First-principles data

r²SCAN predicts that trigonal CdK$_{5}$P$_{2}$ (space group P$\bar{3}$m1) has a magnetic moment per formula unit of 0.00 μB.

r²SCAN gives orthorhombic IrCoMo$_{4}$WTa (space group Pmm2) (remark: another spin order may be lower) a total spin moment of 2.75 μB/formula unit.

r²SCAN gives monoclinic Ni$_{5}$Ag$_{4}$ (space group C2/m) (remark: another spin order may be lower) a total magnetic moment of 3.06 μB/formula unit.

r2SCAN+rVV10 predicts that orthorhombic Al$_{5}$Sb$_{3}$Te$_{3}$ (space group I2$_{1}$2$_{1}$2$_{1}$) has a total magnetic moment of 0.00 μB per formula unit.

vdW-DF-cx predicts that rhombohedral TaSn$_{2}$S$_{2}$ (space group R$\bar{3}$m) has a net magnetic moment of 0.00 μB per formula unit.

r2SCAN+D4 gives monoclinic LiIr$_{2}$O$_{6}$H$_{3}$ (space group Cm) a net magnetic moment of 2.00 μB per formula unit.

r2SCAN+rVV10 predicts that orthorhombic zirconyl nitrate (ZrO(NO$_{3}$)$_{2}$) (space group Pnma) has a magnetic moment per formula unit of 0.00 μB.

r²SCAN predicts that tetragonal InCu$_{2}$Rh$_{3}$ (space group P4/mmm) (remark: another spin order may be lower) has a net magnetic moment of 1.71 μB per formula unit.

PBE predicts that cubic NiFe$_{2}$Si (space group F$\bar{4}$3m) has a net magnetisation per formula unit of 4.76 μ_B.

PBE predicts that hexagonal Co$_{3}$FeMg$_{2}$ (space group P6$_{3}$/mmc) has a total spin moment per formula unit of 6.26 μB.

HSE06 predicts that monoclinic manganese phosphorus trisulfide (MnPS$_{3}$) (space group C2/m) has a net moment of 0.00 μB/formula unit.

r2SCAN+U+rVV10 predicts that orthorhombic Co$_{2}$NiO$_{6}$ (space group Cmce) has a total spin moment of 0.00 μB per formula unit.

r²SCAN gives monoclinic Hf$_{2}$Sb$_{2}$H (space group C2/m) a net magnetic moment of 0.00 μB/formula unit.

r²SCAN predicts that tetragonal In$_{6}$CoSr (space group P4/mmm) has a total spin moment per formula unit of 0.00 μB.

r²SCAN gives tetragonal Ni$_{3}$Mn (space group I4/mmm) a total magnetic moment of 5.62 μB per formula unit.

PBE predicts that Li2CoSn (space group P-3m1) has a magnetic moment of 0.30 μB/formula unit.

r²SCAN gives TiMoGa6 (space group P4/mmm) a magnetic moment of 0.00 μB/formula unit.

r2SCAN+rVV10 predicts that monoclinic Pb$_{3}$Rb$_{2}$O$_{7}$ (space group P2/m) has a total magnetic moment of 0.00 μB/formula unit.

PBE predicts that LaCrGe2 (space group Cmcm) (remark: another spin order may be lower) has a net moment of 3.39 μB/formula unit.

r²SCAN gives monoclinic Ag$_{2}$Ba$_{2}$Te$_{3}$ (space group C2/m) a magnetic moment of 0.00 μB per formula unit.

r²SCAN predicts that monoclinic Mn$_{5}$Na$_{6}$K$_{2}$O$_{10}$ (space group Cm) (remark: another spin order may be lower) has a magnetic moment per formula unit of 17.00 μB.

r2SCAN+U gives monoclinic Pu$_{2}$Rb$_{2}$O$_{7}$ (space group P2$_{1}$/c) a net magnetic moment of 0.00 μB per formula unit.

r²SCAN gives cubic ScLiC (space group F$\bar{4}$3m) a magnetic moment per formula unit of 0.00 μB.

HSE06 predicts that double perovskite CdBa$_{2}$TeO$_{6}$ has a magnetic moment of 0.00 μB/formula unit.